Computed values

When sulfur-site chlorine (ClS) in TbHo3S6 (P21/m) (Wyckoff 2e, fractional coordinates (0.81, 0.25, 0.25), defect formation energy minimized over allowed chemical potentials) is calculated with r2SCAN with HSE06 band edges, the defect formation energy at the valence band maximum (q = +1) is -1.63 eV and the defect formation energy at the valence band maximum (q = 0) is 0.23 eV. When an interstitial hydrogen atom (H_i) in Zn2TeSe (P3m1) (growth conditions most conducive to defect formation) is calculated with r2SCAN+rVV10 with HSE06 band edges, the defect formation energy at the valence band maximum (q = +1) is 1.46 eV and the defect formation energy at the valence band maximum (q = -1) is 2.94 eV. We ran r2SCAN+rVV10 with HSE06 band edges on selenium-site fluorine (FSe) in BaSb2Se4 (P21/c) (Wyckoff 4e, fractional coordinates (0.23, 0.16, 0.57), defect formation energy minimized over allowed chemical potentials) and found that its defect formation energy at the valence band maximum (q = +1) is 0.36 eV, its defect formation energy at the valence band maximum (q = 0) is 1.41 eV and its defect formation energy at the valence band maximum (q = -1) is 2.06 eV. We ran r2SCAN+rVV10 with HSE06 band edges on a mercury-on-zinc antisite (HgZn) in HgZnSe2 (Pna21) (growth conditions most conducive to defect formation) and found that its defect formation energy at the valence band maximum (q = +2) is 1.10 eV and its defect formation energy at the valence band maximum (q = 0) is 0.19 eV. When an aluminum-on-molybdenum antisite (AlMo) in orthorhombic aluminum molybdate (defect on 8d at 0.15, 0.1, 0.38, under the growth conditions where it forms most easily) is calculated with r2SCAN with HSE06 band edges (remark: further charges may be stable), the defect formation energy at the valence band maximum (q = -2) is 11.47 eV and the defect formation energy at the valence band maximum (q = -3) is 16.01 eV. When the oxygen self-interstitial (O_i) in Dy2O3 (dysprosium oxide) (Ia-3) (growth conditions most conducive to defect formation) is calculated with r2SCAN with HSE06 band edges, the defect formation energy at the valence band maximum (q = +1) is 1.26 eV, the defect formation energy at the valence band maximum (q = -1) is 3.97 eV and the defect formation energy at the valence band maximum (q = -2) is 5.68 eV. We ran r2SCAN+rVV10 with HSE06 band edges on a selenium-on-zinc antisite (SeZn) in Zn4TeSe3 (P-43m) (growth conditions most conducive to defect formation) (remark: further charges may be stable) and found that its defect formation energy at the valence band maximum (q = +2) is 2.08 eV, its defect formation energy at the valence band maximum (q = +1) is 2.17 eV, its defect formation energy at the valence band maximum (q = 0) is 2.57 eV, its defect formation energy at the valence band maximum (q = -1) is 4.15 eV and its defect formation energy at the valence band maximum (q = -2) is 5.56 eV. We ran r2SCAN with HSE06 band edges on a cadmium-on-selenium antisite (CdSe) in CdBe2Se3 (Fdd2) (Wyckoff site 16b, x = 0.03, y = 0.42, z = 0.62, growth conditions minimizing the defect formation energy) and found that its defect formation energy at the valence band maximum (q = +2) is -0.40 eV, its defect formation energy at the valence band maximum (q = +1) is 1.25 eV, its defect formation energy at the valence band maximum (q = 0) is 3.19 eV, its defect formation energy at the valence band maximum (q = -1) is 5.82 eV, its defect formation energy at the valence band maximum (q = -2) is 9.11 eV and its defect formation energy at the valence band maximum (q = -3) is 12.63 eV. We ran r2SCAN with HSE06 band edges on interstitial Rb in monoclinic RbTaO3 (C2/m) (in the growth that favours it most) (remark: further charges may be stable) and found that its defect formation energy at the valence band maximum (q = +1) is -2.94 eV. When oxygen-site chlorine (ClO) in ZnAl10O16 (R3m) (Wyckoff site 9b, x = 0.17, y = 0.83, z = 0.76, growth conditions minimizing the defect formation energy) is calculated with r2SCAN with HSE06 band edges (remark: further charges may be stable), the defect formation energy at the valence band maximum (q = +1) is -0.91 eV. We ran r2SCAN with HSE06 band edges on cadmium-site terbium (TbCd) in stannite copper cadmium tin selenide (growth conditions most conducive to defect formation) and found that its defect formation energy at the valence band maximum (q = +1) is 0.67 eV and its defect formation energy at the valence band maximum (q = 0) is 1.28 eV. When the sodium self-interstitial (Na_i) in NaPrTe2 (Fd-3m) (growth conditions most conducive to defect formation) is calculated with r2SCAN+rVV10 with HSE06 band edges, the defect formation energy at the valence band maximum (q = +1) is -0.95 eV and the defect formation energy at the valence band maximum (q = 0) is 0.65 eV. When Co on La's site in tetragonal LaOF (P4/nmm) (in the growth that favours it most) is calculated with r2SCAN with HSE06 band edges, the defect formation energy at the valence band maximum (q = -1) is 4.32 eV, the defect formation energy at the valence band maximum (q = -2) is 8.60 eV, the defect formation energy at the valence band maximum (q = -3) is 14.11 eV and the defect formation energy at the valence band maximum (q = -4) is 20.10 eV. When F vacancy in WOF4 (I4) (in the growth that favours it most) is calculated with r2SCAN+rVV10 with HSE06 band edges, the defect formation energy at the valence band maximum (q = +1) is -3.06 eV, the defect formation energy at the valence band maximum (q = 0) is 1.50 eV and the defect formation energy at the valence band maximum (q = -1) is 8.16 eV. We ran r2SCAN+rVV10 with HSE06 band edges on phosphorus-site arsenic (AsP) in Ba2GeP2 (P21/c) (Wyckoff 4e, fractional coordinates (0.24, 0.1, 0.67), defect formation energy minimized over allowed chemical potentials) and found that its defect formation energy at the valence band maximum (q = 0) is 0.11 eV. We ran r2SCAN+rVV10 with HSE06 band edges on sulfur-site nitrogen (NS) in K2ThSeS2 (C2/m) (growth conditions most conducive to defect formation) (remark: further charges may be stable) and found that its defect formation energy at the valence band maximum (q = +2) is 0.30 eV, its defect formation energy at the valence band maximum (q = +1) is 0.93 eV and its defect formation energy at the valence band maximum (q = -1) is 3.32 eV. We ran r2SCAN with HSE06 band edges on aluminum-site cobalt (CoAl) in Al4SiO8 (C2/m) (4i site at (0.24, 0, 0.64), under the growth conditions most favorable for the defect) and found that its defect formation energy at the valence band maximum (q = -1) is 3.93 eV and its defect formation energy at the valence band maximum (q = -2) is 10.43 eV. When dysprosium-site magnesium (MgDy) in DyPSe3S (P-1) (growth conditions most conducive to defect formation) is calculated with r2SCAN+rVV10 with HSE06 band edges (remark: further charges may be stable), the defect formation energy at the valence band maximum (q = +3) is 1.25 eV, the defect formation energy at the valence band maximum (q = 0) is 1.10 eV and the defect formation energy at the valence band maximum (q = -1) is 1.96 eV. We ran r2SCAN with HSE06 band edges on sulfur-site arsenic (AsS) in marcasite iron disulfide (growth conditions most conducive to defect formation) (remark: further charges may be stable) and found that its defect formation energy at the valence band maximum (q = 0) is 1.58 eV and its defect formation energy at the valence band maximum (q = -1) is 1.61 eV. When a sodium-on-neodymium antisite (NaNd) in Na3NdSc2Te6 (C2/m) (growth conditions most conducive to defect formation) is calculated with r2SCAN+rVV10 with HSE06 band edges (remark: further charges may be stable), the defect formation energy at the valence band maximum (q = -1) is 1.19 eV and the defect formation energy at the valence band maximum (q = -2) is 1.34 eV. We ran r2SCAN with HSE06 band edges on a tantalum-on-niobium antisite (TaNb) in Cu6TaNbSe8 (F-43m) (growth conditions most conducive to defect formation) and found that its defect formation energy at the valence band maximum (q = 0) is -0.07 eV. When magnesium-site chromium (CrMg) in CaAl2Si2-type BaMg2As2 (P-3m1) (growth conditions most conducive to defect formation) is calculated with r2SCAN+rVV10 with HSE06 band edges, the defect formation energy at the valence band maximum (q = +3) is 0.84 eV, the defect formation energy at the valence band maximum (q = +2) is 0.07 eV, the defect formation energy at the valence band maximum (q = +1) is 0.26 eV, the defect formation energy at the valence band maximum (q = 0) is 0.81 eV and the defect formation energy at the valence band maximum (q = -1) is 1.86 eV. When interstitial Zn in ZnSe2O5 (Pbcn) (in equilibrium with the phases into which the crystal would decompose) is calculated with r2SCAN with HSE06 band edges (remark: further charges may be stable), the defect formation energy at the valence band maximum (q = +2) is -0.84 eV, the defect formation energy at the valence band maximum (q = +1) is 1.30 eV and the defect formation energy at the valence band maximum (q = 0) is 3.42 eV. When interstitial Ta in Sr2TaN3 (C2/c) (in the growth that favours it most) is calculated with r2SCAN with HSE06 band edges, the defect formation energy at the valence band maximum (q = +5) is -4.82 eV, the defect formation energy at the valence band maximum (q = +4) is -3.16 eV, the defect formation energy at the valence band maximum (q = +3) is -2.42 eV, the defect formation energy at the valence band maximum (q = +2) is -0.51 eV, the defect formation energy at the valence band maximum (q = +1) is 1.44 eV and the defect formation energy at the valence band maximum (q = 0) is 3.83 eV. When Ga on Ti's site in Al4TiO8 (C2/m) (in the growth that favours it most) is calculated with r2SCAN with HSE06 band edges (remark: further charges may be stable), the defect formation energy at the valence band maximum (q = +1) is 1.77 eV, the defect formation energy at the valence band maximum (q = 0) is 1.30 eV and the defect formation energy at the valence band maximum (q = -1) is 2.90 eV. When aluminum-site magnesium (MgAl) in Rb2NaAl6F21 (C2) (Wyckoff 4c, x = 0.19, y = 0.72, z = 0.31, in the chemical potential limit that most favors the defect) is calculated with r2SCAN with HSE06 band edges (remark: further charges may be stable; By its imaginary polar vibration the perfect crystal would distort at 0 K, and these numbers are for the undistorted form), the defect formation energy at the valence band maximum (q = 0) is 0.27 eV and the defect formation energy at the valence band maximum (q = -1) is 3.81 eV. We ran r2SCAN+rVV10 with HSE06 band edges on interstitial H in beta-InSe (P63/mmc) (in the growth that favours it most) and found that its defect formation energy at the valence band maximum (q = +1) is 1.10 eV, its defect formation energy at the valence band maximum (q = 0) is 2.20 eV and its defect formation energy at the valence band maximum (q = -1) is 2.67 eV. When C on O's site in MgO (Fm-3m) (in the growth that favours it most) is calculated with r2SCAN with HSE06 band edges, the defect formation energy at the valence band maximum (q = +4) is -3.28 eV, the defect formation energy at the valence band maximum (q = +3) is -0.74 eV, the defect formation energy at the valence band maximum (q = 0) is 4.03 eV, the defect formation energy at the valence band maximum (q = -1) is 7.91 eV and the defect formation energy at the valence band maximum (q = -2) is 13.04 eV. When selenium-site fluorine (FSe) in CsTbZnSe3 (Cmcm) (8f (0, 0.38, 0.56), growth conditions giving the lowest defect formation energy) is calculated with r2SCAN+rVV10 with HSE06 band edges, the defect formation energy at the valence band maximum (q = +1) is -0.34 eV, the defect formation energy at the valence band maximum (q = 0) is 1.90 eV and the defect formation energy at the valence band maximum (q = -1) is 3.82 eV. We ran r2SCAN with HSE06 band edges on P on Si's site in moganite (SiO2) (C2/c) (site 8f at 0.17 0.25 0.15, in the growth that favours it most) and found that its defect formation energy at the valence band maximum (q = 0) is 2.62 eV and its defect formation energy at the valence band maximum (q = -1) is 8.46 eV. We ran r2SCAN+rVV10 with HSE06 band edges on As on Se's site in Al2Se3 (Cc) (site 4a at 0.16 0.08 0.38, in the growth that favours it most) and found that its defect formation energy at the valence band maximum (q = +1) is 0.58 eV, its defect formation energy at the valence band maximum (q = 0) is 1.17 eV and its defect formation energy at the valence band maximum (q = -1) is 2.14 eV. When zinc-site lithium (LiZn) in Mg2ZnTe3 (Cc) (growth conditions most conducive to defect formation) is calculated with r2SCAN+rVV10 with HSE06 band edges (remark: further charges may be stable), the defect formation energy at the valence band maximum (q = 0) is 1.01 eV and the defect formation energy at the valence band maximum (q = -1) is 1.47 eV.